{"formula": "Hf2 Os1 W3", "sg": "R3̄m, no. 166", "xc": "DFT-r2SCAN", "total magnetic moment [μB per formula unit]": 0.00}
{"formula": "H1 In1 Ni3", "sg": "Pm3̄m, no. 221", "xc": "DFT-r2SCAN", "total magnetic moment [μB per formula unit]": 0.00}
{"formula": "Ga1 La3 Zn2", "sg": "P4/mmm, no. 123", "xc": "DFT-r2SCAN", "total magnetic moment [μB per formula unit]": 0.39}
{"formula": "C2 Mn5 Sc1 Sn2", "sg": "I4/mmm, no. 139", "xc": "DFT (LDA)", "remark": "another spin order may be lower", "total magnetic moment [μB per formula unit]": 9.70}
{"formula": "As1 Hf1 Rh1", "sg": "Pnma, no. 62", "xc": "DFT-r2SCAN", "total magnetic moment [μB per formula unit]": 0.00}
{"formula": "LiMnTiO4", "sg": "C2/c", "xc": "PBE+U", "total magnetic moment [μB per formula unit]": 0.00}
{"formula": "Ag1 Ti2", "sg": "P3̄m1, no. 164", "xc": "DFT-r2SCAN", "remark": "the magnetic order is undecided", "total magnetic moment [μB per formula unit]": 0.00}
{"formula": "Cr1 Mo1 N2 Nb1 W1", "sg": "P4mm, no. 99", "xc": "DFT-HSE06", "remark": "another spin order may be lower", "total magnetic moment [μB per formula unit]": 1.86}
{"formula": "Ba2 Bi1 Dy1 O6", "sg": "Fm3̄m, no. 225", "xc": "DFT-r2SCAN", "remark": "4f moments left out", "total magnetic moment [μB per formula unit]": 0.00}
{"formula": "MgSn2Br4Cl2", "sg": "C2/m", "xc": "r2SCAN+rVV10", "total magnetic moment [μB per formula unit]": 0.00}
{"formula": "Ba1 Bi2 Pd2", "sg": "P4/nmm, no. 129", "xc": "DFT-r2SCAN", "total magnetic moment [μB per formula unit]": 0.00}
{"formula": "Ga1 La1 Sr1", "sg": "Cmcm, no. 63", "xc": "DFT-PBE", "total magnetic moment [μB per formula unit]": 0.00}
{"formula": "Ce2 Cu1 S4", "sg": "I4/mmm, no. 139", "xc": "DFT-r2SCAN", "remark": "another spin order may be lower", "total magnetic moment [μB per formula unit]": 1.67}
{"formula": "RhAs₂ (rhodium diarsenide)", "sg": "P2₁/c, no. 14", "xc": "r2SCAN+rVV10", "total magnetic moment [μB per formula unit]": 0.00}
{"formula": "Mn2 Ni9 Zn1", "sg": "P4/mmm, no. 123", "xc": "DFT-r2SCAN", "total magnetic moment [μB per formula unit]": 12.05}
{"formula": "CaAuSb", "sg": "P63/mmc", "xc": "DFT-r2SCAN", "total magnetic moment [μB per formula unit]": 0.00}
{"formula": "Cr1 N6 Nb3 Zr2", "sg": "P3m1, no. 156", "xc": "DFT-PBEsol", "remark": "another spin order may be lower", "total magnetic moment [μB per formula unit]": 1.91}
{"formula": "Au2 In1 Th1", "sg": "Fm3̄m, no. 225", "xc": "DFT-PBEsol", "total magnetic moment [μB per formula unit]": 0.00}
{"formula": "C2 Cu1 Th2", "sg": "I4/mmm, no. 139", "xc": "DFT-r2SCAN", "total magnetic moment [μB per formula unit]": 0.00}
{"formula": "Ni1 O3 Pt3 S5 Sr1", "sg": "Cm, no. 8", "xc": "DFT-r2SCAN", "remark": "another spin order may be lower", "total magnetic moment [μB per formula unit]": 2.00}
{"formula": "chalcopyrite AgFeSe2", "sg": "I-42d", "xc": "r2SCAN+D4", "remark": "in its own antiferromagnetic order", "total magnetic moment [μB per formula unit]": 0.00}
{"formula": "As7 Cs7 S15 Si1", "sg": "P1, no. 1", "xc": "r2SCAN+rVV10", "total magnetic moment [μB per formula unit]": 0.00}
{"formula": "MoP (molybdenum phosphide)", "sg": "I4₁md, no. 109", "xc": "DFT-r2SCAN", "total magnetic moment [μB per formula unit]": 0.00}
{"formula": "S2 Se2 V1 W1", "sg": "P6̄m2, no. 187", "xc": "rMS-RPBEl", "total magnetic moment [μB per formula unit]": 0.92}
{"formula": "Mn1 Rh1", "sg": "Pm3̄m, no. 221", "xc": "DFT-HSE06", "remark": "other calculations of this phase find no net moment", "total magnetic moment [μB per formula unit]": 4.55}
{"formula": "Ag3 O4 Ta1", "sg": "P4₁22, no. 91", "xc": "DFT-r2SCAN", "total magnetic moment [μB per formula unit]": 0.00}
{"formula": "Al2 F9 Fe1", "sg": "P3̄m1, no. 164", "xc": "RPBE+U", "remark": "other calculations of this phase find no net moment", "total magnetic moment [μB per formula unit]": 5.00}
{"formula": "NiMnSb2O8", "sg": "Cmmm", "xc": "r2SCAN-L", "remark": "another spin order may be lower", "total magnetic moment [μB per formula unit]": 5.00}
{"formula": "TaNb2B4", "sg": "Immm", "xc": "DFT-r2SCAN", "total magnetic moment [μB per formula unit]": 0.00}
{"formula": "Ge2 Mn1 Sc2", "sg": "P4/mbm, no. 127", "xc": "DFT-PBE", "total magnetic moment [μB per formula unit]": 0.00}
{"formula": "Cr1 Cs1 O4 Y1", "sg": "Pbcm, no. 57", "xc": "PBE+U", "total magnetic moment [μB per formula unit]": 0.00}
{"formula": "HfMn2Cu", "sg": "P4/mmm", "xc": "PBEsol+SOC", "remark": "another spin order may be lower", "total magnetic moment [μB per formula unit]": 4.64}